Calculated properties

ThCu2Ge2 [I4/mmm] was studied in r²SCAN, where its unit cell volume (10 atoms) equals 175.3 Å³ and its volume per atom equals 17.53 Å³.

TiTe$_{5}$ [Cmcm] was studied in rev-vdW-DF2, where its unit cell volume (Z = 4) equals 756.0 Å³.

clinopyroxene CrLiGe$_{2}$O$_{6}$ [P2$_{1}$/c] was studied in vdW-DF3-opt2, where its cell volume (Z = 4) equals 435.2 Å³.

Within r²SCAN+U, orthorhombic Mo$_{3}$Cr$_{2}$O$_{12}$ is found to have a cell volume (68 atoms) of 1091 Å³.

Rb2Sr8Si3S5 [Fmm2] was studied in GGA-PBE, where its cell volume (Z = 4) equals 2304 Å³.

Within PET-MAD-S 1.6 (machine-learned potential), Nb$_{4}$Ta [I4/m] is found to have a unit-cell volume of 182.3 Å³, a number of formula units Z of 2 and a volume per atom of 18.23 Å³.

Within r²SCAN, CsAgF4 [I4/mcm] is found to have a unit cell volume of 496.1 Å³ and a number of atoms in the cell of 24.

Ru2RhPt [P3m1] was studied in GGA-PBE, where its unit cell volume equals 115.2 Å³ and its number of formula units Z equals 2.